Calculated properties

Crystal & Space group & System & measured & Method & Result \\
\hline
trigonal WReOs2B2 & P3m1 & - & - & DFT-r2SCAN & ρ 17.86 g cm⁻³; formation energy with respect to competing phases 84 meV per atom; cohesive energy of the solid 7.54 eV per atom; density of states at the Fermi level 0.31 per eV per atom \\
tetragonal MgRhH & P4/mmm & - & - & r²SCAN+rVV10 & ρ 6.53 g cm⁻³; formation energy with respect to competing phases -47 meV per atom; cohesive energy of the solid 3.79 eV per atom; density of states at the Fermi level 0.21 per eV per atom \\
tetragonal LuCr2Si2 & I4/mmm & ISPIN = 1 & - & DFT-r2SCAN & ρ 7.42 g cm⁻³; cohesive energy of the solid 4.44 eV per atom; density of states at the Fermi level 1.06 per eV per atom \\
AgNbS2 & P63mc & - & - & r²SCAN+rVV10 & ρ 6.11 g cm⁻³; formation energy with respect to competing phases 20 meV per atom; cohesive energy of the solid 4.95 eV per atom \\
orthorhombic Tl2Pt3S4 & Fmmm & - & - & DFT-r2SCAN & ρ 8.94 g cm⁻³; formation energy with respect to competing phases 81 meV per atom; cohesive energy of the solid 4.12 eV per atom \\
tetragonal Ba2ZrTe2S2 & I4/mmm & - & - & r²SCAN+rVV10 & ρ 5.18 g cm⁻³; cohesive energy of the solid 5.13 eV per atom \\
hexagonal Al3BC & P63/mmc & - & - & r²SCAN+rVV10 & ρ 2.86 g cm⁻³; cohesive energy of the solid 5.24 eV per atom \\
ScMgRhPb & F-43m & - & - & DFT-r2SCAN & ρ 8.18 g cm⁻³; cohesive energy of the solid 3.91 eV per atom; density of states at the Fermi level 0.505 per eV per atom \\
triclinic Ni3O4(OH)2 & P-1 & - & - & DFT-r2SCAN & ρ 4.72 g cm⁻³; formation energy with respect to competing phases 44 meV per atom; cohesive energy of the solid 4.23 eV per atom \\
NiAs-type ZrTe & P63/mmc & - & - & r²SCAN+rVV10 & ρ 7.60 g cm⁻³; cohesive energy of the solid 5.20 eV per atom; density of states at the Fermi level 0.369 per eV per atom \\
orthorhombic RbMn4AsSe3 & Amm2 & - & - & r²SCAN+rVV10 & ρ 4.16 g cm⁻³; formation energy with respect to competing phases 40 meV per atom; cohesive energy of the solid 3.75 eV per atom \\
orthorhombic Yb3O4Br & Cmcm & - & Yb3O4Br (phase not stated): density 8.367 g/cm³ & r²SCAN+rVV10 & ρ 9.26 g cm⁻³; formation energy with respect to competing phases 57 meV per atom; cohesive energy of the solid 5.69 eV per atom \\
monoclinic PH2Cl & P21/c & - & - & r²SCAN+D4 & ρ 1.67 g cm⁻³; formation energy with respect to competing phases 96 meV per atom \\
Sc2Ir2In & P4/mbm & - & - & DFT-r2SCAN & ρ 10.66 g cm⁻³; formation energy with respect to competing phases 135 meV per atom; cohesive energy of the solid 5.72 eV per atom; density of states at the Fermi level 0.89 per eV per atom \\
rock-salt ZrN & Fm-3m & - & density 7.32 g/cm³ (fcc), a = 4.574 Å (cubic) & DFT-PBEsol & ρ 7.397 g cm⁻³; average distance from each atom to its closest neighbor 2.277 Å; lattice parameter a 4.555 Å; mean distance d_avg of the 6 nearest atoms from the N site 2.277 Å \\
orthorhombic KMnPdF5 & Amm2 & - & - & r²SCAN+U & ρ 4.21 g cm⁻³ \\